Simulation summary

Crystal  Symmetry  System  Method  Remark  Most negative thermodynamically stable charge state [e]
quartz (silica)  P3221, no. 154  interstitial H atom complexed with an interstitial H atom  HSE  the host may rearrange around H_i–H_i(-2); shallow levels aren't counted  -2
alpha-alumina  -  Ca substituting for Al complexed with Mg substituting for Al  HSE  shallow levels aren't counted  -2
4H-silicon carbide  -  Sc substituting for Si complexed with a native C interstitial  HSE  shallow levels aren't counted  -2